DFT results

crystal & symmetry & functional & result \\
\hline
CoGeMo & Pnma & PET-OMat-S (machine-learned potential) & unit cell volume 161.6 Å³; number of atoms in the cell 12; volume per atom 13.46 Å³ \\
NbSiTi & P-62m & PBE & unit cell volume (Z = 3) 147.4 Å³ \\
Al$_{3}$GaIn$_{3}$N$_{7}$ & Cm & PBEsol & unit cell volume (Z = 2) 351.8 Å³ \\
BeCu$_{2}$GeSe$_{4}$ & I-4 & PBEsol & unit cell volume 317.7 Å³; number of formula units Z 2 \\
CrN$_{8}$Nb$_{7}$ & P-3m1 & PBEsol & unit cell volume (16 atoms) 164.8 Å³ \\
AgBiBr$_{4}$ & Imma & r²SCAN+rVV10 & unit cell volume 756.7 Å³; number of formula units Z 4 \\
CaCl$_{2}$ & I4/m & HSE06 & unit cell volume (Z = 8) 834.0 Å³; volume per atom 34.75 Å³ \\
HfNiSi$_{2}$ & P4/mmm & MACE-MPA-0 (machine-learned potential) & unit cell volume 56.35 Å³; number of atoms in the cell 4 \\
beta-AlLi & - & PBE & unit cell volume (Z = 8) 258.0 Å³ \\
PReRu & Pnma & r2SCAN & unit cell volume 158.5 Å³; number of atoms in the cell 12; volume per atom 13.21 Å³ \\
GaInN$_{2}$ & P3m1 & PET-OMat-S+D3(BJ) (machine-learned potential) & unit cell volume (4 atoms) 54.43 Å³ \\
Al$_{4}$S$_{5}$Se & P1 & AM05 & unit cell volume 225.8 Å³; number of atoms in the cell 10 \\
Ti2O & Pnnm & PET-OMat-S (machine-learned potential) & unit cell volume (Z = 2) 73.36 Å³ \\
BPt$_{3}$Y & Pm-3m & r2SCAN & unit cell volume (Z = 1) 80.30 Å³ \\
Cd$_{2}$I$_{12}$Zn$_{5}$ & P2$_{1}$/m & r²SCAN+rVV10 & unit cell volume 1373 Å³; number of atoms in the cell 38 \\
Mo6CuAl & Pm-3 & PET-MAD-S 1.6 (machine-learned potential) & unit cell volume (Z = 1) 118.8 Å³; volume per atom 14.84 Å³ \\
zinc-blende InSb & F-43m & LDA & unit cell volume 269.6 Å³; number of atoms in the cell 8 \\
TiNi3Si2 & C2/m & HSE06 & unit cell volume 439.6 Å³; number of atoms in the cell 36 \\
orthorhombic CuO$_{2}$Sr & - & PBE & unit cell volume (16 atoms) 241.0 Å³ \\
Fe$_{2}$GeZn$_{2}$ & P-3m1 & r2SCAN & unit cell volume (5 atoms) 73.47 Å³ \\
Hf$_{3}$Se$_{8}$Si & C2/m & LDA & unit cell volume 549.7 Å³; number of formula units Z 2 \\
In2PbCl6 & R3 & PBEsol & unit cell volume (hexagonal axes, 27 atoms) 766.8 Å³ \\
Ca$_{2}$Ge$_{2}$SeTe$_{3}$ & Pm & rev-vdW-DF2 & unit cell volume 232.9 Å³; number of formula units Z 1 \\
Ag$_{40}$LaS$_{32}$Sb$_{7}$ & Cm & r²SCANh & unit cell volume (Z = 2) 3422 Å³; volume per atom 21.39 Å³ \\
MoPt$_{3}$ & I4/mmm & r2SCAN & unit cell volume (8 atoms) 121.6 Å³; volume per atom 15.21 Å³ \\
PdPt & C2/m & MS-PBEl & unit cell volume 118.0 Å³; number of formula units Z 4 \\
hexagonal La2O2S & P-3m1 & MACE-MPA-0 (machine-learned potential) & unit cell volume (5 atoms) 99.53 Å³; volume per atom 19.91 Å³ \\
CuSn$_{6}$Sr$_{2}$ & Amm2 & r2SCAN & unit cell volume (18 atoms) 510.8 Å³ \\
NaTlSiF6 & P312 & r2SCAN & unit cell volume (Z = 1) 147.2 Å³ \\
Al$_{3}$CuNi$_{2}$ & P-3m1 & r2SCAN & unit cell volume (6 atoms) 72.48 Å³ \\
hexagonal delafossite CuO$_{2}$Y & - & r2SCAN & unit cell volume 122.7 Å³; number of formula units Z 2 \\
MoTcTi & Cmcm & r²SCAN+rVV10 & unit cell volume (Z = 4) 180.2 Å³ \\